Formula, Symmetry, Method, Result
PbAgI3, "Cmcm, orthorhombic", LAK, unit cell volume 788.1 Å³; number of formula units Z 4
L12 GaFe3, -, SevenNet-l3i5 (machine-learned potential), unit cell volume 48.76 Å³; number of atoms in the cell 4
AlB2As3, "P63mc, hexagonal", PET-OMat-S (machine-learned potential), unit cell volume (12 atoms) 202.8 Å³
Pd2HfO6, "P-31m, trigonal", r2SCAN meta-GGA, unit cell volume 100.2 Å³; number of atoms in the cell 9
CdMgO2, "P4/mmm, tetragonal", MACE-MPA-0 (machine-learned potential), unit cell volume 47.98 Å³; number of atoms in the cell 4
Ga3AgRh2, "P4/mmm, tetragonal", DFT (PBEsol), unit cell volume (Z = 1) 86.68 Å³; volume per atom 14.45 Å³
SnCoMn, "Cmcm, orthorhombic", r2SCAN meta-GGA, unit cell volume (24 atoms) 371.8 Å³
Al2CaTe4, "I422, tetragonal", PET-MAD-S 1.6 (machine-learned potential), unit cell volume 446.0 Å³; number of atoms in the cell 14; volume per atom 31.86 Å³